Computed values

| Formula | Symmetry | Functional | Remark | Result |
|---|---|---|---|---|
| At6 Ce1 Cs2 Li1 | Fm-3m | r²SCAN+rVV10 | - | occupation n_5p per Cs atom 6.0; occupied Cs 5p band centre relative to the VBM -8.85 eV; occupation n_5d per Ce atom 1.8; occupied Ce 5d band centre relative to the VBM -3.01 eV; occupation n_4f per Ce atom 1.3; occupied Ce 4f band centre relative to the VBM -0.19 eV |
| Mg1 P1 Pd5 | P4/mmm | r2SCAN | - | averaged Mg self-IFC 81 N/m; averaged Pd self-IFC 142 N/m; averaged P self-IFC 152 N/m |
| a-SiBC3.556 (2.051 g/cc) | - | r²SCAN+rVV10 | a learned potential made the glass; this method failed its lab check; its conductivities tend to be low | diffuson thermal conductivity (Allen-Feldman) at 300 K 1.11 W/(m K); D_th at 300 K 0.645 mm²/s |
| As1 In1 Zr2 | R3m | HSEsol | - | lowest zone-centre optic mode frequency (negative when imaginary) 83.52 cm⁻¹ |